Simulation summary

triclinic C9H24CoNP2S [P-1] by r2SCAN+rVV10 → absolute value of eQV_zz/h at the cobalt nucleus 48.2 MHz, maximum cobalt nuclear quadrupole resonance (NQR) frequency 9.96 MHz, main component V_zz of the EFG tensor at S 22.1 ×10²¹ V/m², quadrupole asymmetry parameter for sulfur 0.42, absolute value of eQV_zz/h at the sulfur nucleus 37.0 MHz, maximum sulfur nuclear quadrupole resonance (NQR) frequency 19.0 MHz
tetragonal Al2 Au4 Sc1 Ti1 [P4/mmm] by r2SCAN → absolute value of eQV_zz/h at the titanium nucleus 1.48 MHz, maximum titanium nuclear quadrupole resonance (NQR) frequency 0.317 MHz
hexagonal Al3 Ti1 Zr2 [P63/mmc] by r2SCAN → absolute value of eQV_zz/h at the titanium nucleus 20.6 MHz, maximum titanium nuclear quadrupole resonance (NQR) frequency 4.41 MHz, main component V_zz of the EFG tensor at Al -2.23 ×10²¹ V/m², quadrupole asymmetry parameter for aluminum 0.43, absolute value of eQV_zz/h at the aluminum nucleus 7.91 MHz, maximum aluminum nuclear quadrupole resonance (NQR) frequency 2.30 MHz
triclinic C22H28MnN6O10S2 [P-1] by r2SCAN+rVV10 → absolute value of eQV_zz/h at the sulfur nucleus 36.6 MHz, maximum sulfur nuclear quadrupole resonance (NQR) frequency 20.5 MHz
hexagonal Ge2 Ni1 Y3 Zn3 [P-62m] by r2SCAN → absolute value of eQV_zz/h at the germanium nucleus 48.4 MHz, maximum germanium nuclear quadrupole resonance (NQR) frequency 8.06 MHz
BaCaCu2Ga2 [P-3m1] by r2SCAN → absolute value of eQV_zz/h at the calcium nucleus 0.473 MHz, maximum calcium nuclear quadrupole resonance (NQR) frequency 0.101 MHz, main component V_zz of the EFG tensor at Cu 3.77 ×10²¹ V/m², quadrupole asymmetry parameter for copper 0.00, absolute value of eQV_zz/h at the copper nucleus 20.1 MHz, maximum copper nuclear quadrupole resonance (NQR) frequency 10.0 MHz
rhombohedral Ga1 Ir2 Mg1 Sc4 [R-3m] by r2SCAN → absolute value of eQV_zz/h at the gallium nucleus 3.48 MHz, maximum gallium nuclear quadrupole resonance (NQR) frequency 1.74 MHz
hexagonal Bi2 Co1 Ti6 [P-62m] by r2SCAN → absolute value of eQV_zz/h at the bismuth nucleus 143 MHz, maximum bismuth nuclear quadrupole resonance (NQR) frequency 23.7 MHz
triclinic Br4 K1 Mn1 [P-1] by r2SCAN+U+rVV10 → absolute value of eQV_zz/h at the manganese nucleus 6.10 MHz, maximum manganese nuclear quadrupole resonance (NQR) frequency 1.80 MHz
rhombohedral B2 O6 Sr1 Th1 [R-3] by r2SCAN → absolute value of eQV_zz/h at the thorium nucleus 2104 MHz, maximum thorium nuclear quadrupole resonance (NQR) frequency 631 MHz, main component V_zz of the EFG tensor at B 2.67 ×10²¹ V/m², quadrupole asymmetry parameter for boron 0.00, absolute value of eQV_zz/h at the boron nucleus 2.62 MHz, maximum boron nuclear quadrupole resonance (NQR) frequency 1.31 MHz
BiZrIrO6 [P-31c] by r2SCAN → absolute value of eQV_zz/h at the zirconium nucleus 21.8 MHz, maximum zirconium nuclear quadrupole resonance (NQR) frequency 6.55 MHz, main component V_zz of the EFG tensor at O 8.27 ×10²¹ V/m², quadrupole asymmetry parameter for oxygen 0.33, absolute value of eQV_zz/h at the oxygen nucleus 5.12 MHz, maximum oxygen nuclear quadrupole resonance (NQR) frequency 1.51 MHz
CsTl2BiBr6 [R3] by r2SCAN+rVV10 → absolute value of eQV_zz/h at the bismuth nucleus 11.1 MHz, maximum bismuth nuclear quadrupole resonance (NQR) frequency 1.84 MHz
orthorhombic Ba1 N2 V1 [Cmce] by r2SCAN → absolute value of eQV_zz/h at the vanadium nucleus 7.53 MHz, maximum vanadium nuclear quadrupole resonance (NQR) frequency 1.49 MHz
monoclinic Cl6 Co2 Cs1 Cu1 [C2/c] by r2SCAN+U+rVV10 → absolute value of eQV_zz/h at the copper nucleus 19.1 MHz, maximum copper nuclear quadrupole resonance (NQR) frequency 9.53 MHz, main component V_zz of the EFG tensor at Co 2.96 ×10²¹ V/m², quadrupole asymmetry parameter for cobalt 0.84, absolute value of eQV_zz/h at the cobalt nucleus 30.0 MHz, maximum cobalt nuclear quadrupole resonance (NQR) frequency 5.95 MHz
tetragonal Bi1 O2 Zr2 [I4/mmm] by r2SCAN → absolute value of eQV_zz/h at the zirconium nucleus 6.27 MHz, maximum zirconium nuclear quadrupole resonance (NQR) frequency 1.88 MHz, main component V_zz of the EFG tensor at O 1.44 ×10²¹ V/m², quadrupole asymmetry parameter for oxygen 0.00, absolute value of eQV_zz/h at the oxygen nucleus 0.894 MHz, maximum oxygen nuclear quadrupole resonance (NQR) frequency 0.268 MHz
orthorhombic Co1 F6 Na1 Rb2 [Immm] by r2SCAN+U → absolute value of eQV_zz/h at the sodium nucleus 0.375 MHz, maximum sodium nuclear quadrupole resonance (NQR) frequency 0.190 MHz, main component V_zz of the EFG tensor at Co 23.6 ×10²¹ V/m², quadrupole asymmetry parameter for cobalt 0.09, absolute value of eQV_zz/h at the cobalt nucleus 240 MHz, maximum cobalt nuclear quadrupole resonance (NQR) frequency 51.3 MHz